Compound & Symmetry & Case & Method & E_RPBE(compound) − E_RPBE(competing-phase mixture) [meV atom⁻¹] \\
\hline
TiRu3O6 & R3, no. 146 & compare: mixture & RPBE against the same mixture relaxed again & 232 \\